DFT results

Zr$_{5}$ZnAs$_{3}$ (P6$_{3}$/mcm) / r2SCAN / reflectance (450 nm): 45 % / reflectance (550 nm): 56 % / reflectance (633 nm): 58 % / reflectance (650 nm): 58 %
PbDyCuSe$_{3}$ (Pnma) / r2SCAN / hole mass (along b): 0.46 m_e / hole mass (along a): 1.6 m_e / hole mass (along c): 2.0 m_e
Hf$_{2}$CoAs$_{2}$ (P6$_{3}$/mmc) / r2SCAN / resistivity times mean free path along worst axis: 39.2 ×10⁻¹⁶ Ω m² / spin polarisation of current: -5 %
LiFeCl$_{4}$ (I$\bar{4}$) / PBEsol / lowest optical phonon at the zone centre (negative if imaginary): 46.09 cm⁻¹